Simulation summary

When TiPd<sub>3</sub>Pt<sub>4</sub> (No. 139) is calculated with the RPA on formation and cohesion (on r²SCAN's orbitals) (remark: from hcp Ti), the ΔE<sub>f</sub>^RPA is -0.48 eV per atom. We ran the RPA on formation and cohesion (on r²SCAN's orbitals) on ScCdIn<sub>2</sub> (No. 123) and found that its ΔE<sub>f</sub>^RPA is -0.34 eV per atom and its RPA cohesive energy is 2.81 eV per atom.